Compound; Symmetry; System; Method; Remark; Result; lab value
monoclinic EuHfP2O8; C2/m, No. 12; -; DFT (r2SCAN); -; m(Eu) 6.82 μB; -
tetragonal MgSc2Si2; P4/mbm, No. 127; -; DFT (r2SCAN); -; average interband ε₂ between 800 and 2500 nm 23; -
tetragonal InIr4Ca2Ge3; P-4m2, No. 115; -1.2% uniaxial strain along [001]; DFT (r2SCAN); -; "cell length a 4.229 Å; lattice constant c 10.43 Å; ρ_calc 10.53 g/cm^3; nearest-neighbor distance averaged over all atoms 2.623 Å; shortest Ca–neighbor distance in the first coordination shell 3.216 Å; longest Ca–X distance (X = first-shell neighbor) 3.429 Å"; -
tetragonal La4GeTeSe2; I4/mmm, No. 139; on the lattice of La4SnTeSe2; DFT (PBEsol); -; DOS near EF (about ±0.2 eV) 0.452 states/eV per atom; -
cubic Xe (110) on cubic InP (110); -; -; r²SCAN+rVV10 with HSE06 band edges; -; "valence band offset (Xe relative to InP) -3.01 eV; conduction band offset (Xe relative to InP) 2.58 eV"; -
orthorhombic ordered Ba0.5Sr0.5CaSn; Pmn2_1, No. 31; -; hybrid DFT (HSE06); -; min. optical phonon freq. at Γ (imag. as negative) 58.76 cm-1; -
ThCr2Si2-type Rh2SrAs2; -; -; DFT (r2SCAN); -; average interband ε₂ between 800 and 2500 nm 21; -
hexagonal TeS2; P6_3/mmc, No. 194; -; rev-vdW-DF2; -; average volume per atom 25 Å³/atom; -
orthorhombic SiO2; C222, No. 21; -; DFT (r2SCAN); -; "modulus of rigidity (G) 23.8 GPa; modulus of elasticity in tension 51.5 GPa; Poisson's ratio ν 0.08; ρ_calc 1.91 g/cm^3; incompressibility K 18.6 GPa; Ranganathan–Ostoja-Starzewski anisotropy index 2.3"; "SiO2 (amorphous): Poisson's ratio = 0.17; SiO2 (amorphous, fused quartz): Young's modulus = 73 GPa; SiO2 (amorphous, fused silica): bulk modulus = 37 GPa (approximate value); SiO2 (amorphous, silica glass): shear modulus = 31.2 GPa; SiO2 (phase not stated): density = 2.66 g/cm³ (specific gravity)"
monoclinic VBaAs2O8; P2_1/c, No. 14; at 600 K; r²SCAN+U; -; "ω at 50% κph accumulation 39 cm-1; ω at 90% κph accumulation 356 cm-1"; -
hexagonal Al3PtRh2Zr3; P-62m, No. 189; -; DFT (r2SCAN); -; "modulus of rigidity (G) 56.4 GPa; modulus of elasticity in tension 152 GPa; Poisson's ratio ν 0.34; ρ_calc 8.02 g/cm^3; incompressibility K 162 GPa; Ranganathan–Ostoja-Starzewski anisotropy index 1.5"; -
orthorhombic AlIr2NiZr3Mg2; Amm2, No. 38; -; DFT (r2SCAN); -; "absorptive part of the interband relative permittivity at 0.5 eV 106; absorptive part of the interband relative permittivity at 0.75 eV 51; absorptive part of the interband relative permittivity at 1 eV 32; absorptive part of the interband relative permittivity at 1.25 eV 29; absorptive part of the interband relative permittivity at 1.5 eV 27; absorptive part of the interband relative permittivity at 2 eV 22"; -
orthorhombic InBiBa2Se5; Cmc2_1, No. 36; p-type transport; HSE06 with spin–orbit coupling; -; "peak relaxation-time-normalized power factor at 300 K 9.0 ×10¹⁰ W/(m K² s); peak relaxation-time-normalized power factor at 600 K 17 ×10¹⁰ W/(m K² s); peak relaxation-time-normalized power factor at 900 K 21 ×10¹⁰ W/(m K² s)"; -
rhombohedral KCl3; R-3m, No. 166; -; DFT (LDA); -; ΔHf -1.2 eV per atom; -
monoclinic IrSb3S6; P2_1/m, No. 11; at 300 K; r²SCAN+rVV10; -; "median phonon group velocity (heat-carrying modes, κ_max direction) 1.7 km/s; median lifetime of heat-carrying phonons along the direction of highest thermal conductivity 6.9 ps"; -
SrLa4Te5; C2/m; -; r²SCAN+rVV10; -; "Drude plasma frequency 3.18 eV; RMS Fermi velocity 4.90 ×10⁵ m/s; product of electrical resistivity ρ and carrier mean free path λ 25.0 ×10⁻¹⁶ Ω m²; lowest plasma frequency ωp 2.44 eV; largest principal value of ωp 3.84 eV; ρ × λ (best axis) 19.0 ×10⁻¹⁶ Ω m²"; -
monoclinic HgFr2PoS; P2_1/m, No. 11; -; r²SCAN+rVV10; -; "E_above_hull 0.0 meV/atom; ρ_calc 6.56 g/cm^3; ΔEf with SOC -0.846 eV per atom"; -
non-crystalline AlN; -; Co_{Al}, mean over sites; hybrid DFT (HSE06); "this method missed its lab check in oxides; a learned potential made the glass"; "Et − EV, vertical transition -2 → -1 2.61 eV; vertical CTL (-2 → -1) depth from the CBM 0.94 eV"; -
ZnAlAsS; R3m; at 600 K; DFT (r2SCAN); -; "ω at 50% κph accumulation 53 cm-1; ω at 90% κph accumulation 114 cm-1"; -
orthorhombic Mg2Zn3Si2O10; C222_1, No. 20; -; DFT (r2SCAN); -; ΔHf -2.2 eV per atom; -
monoclinic AgFeY4; C2/c, No. 15; -; DFT (r2SCAN); -; "⟨q_Bader⟩(Y) 1.11 e; ⟨q_Bader⟩(Fe) -2.27 e; ⟨q_Bader⟩(Ag) -2.17 e"; -
monoclinic Nb2Sr2O7; C2/m, No. 12; -; DFT (r2SCAN); -; ΔHf -3.1 eV per atom; -
Be2SSe; I-42d; -; DFT (LDA); -; "mh* (harmonic average over directions) 0.528 m₀; G_Hill 62.18 GPa; VRH-averaged elastic modulus E 152.5 GPa; elastic stiffness coefficient c11 152.1 GPa; elastic stiffness coefficient c12 62.84 GPa"; -
orthorhombic In6NbTi5; Immm, No. 71; -; DFT (r2SCAN); -; ρλ figure of merit along the worst transport axis 61.3 ×10⁻¹⁶ Ω m²; -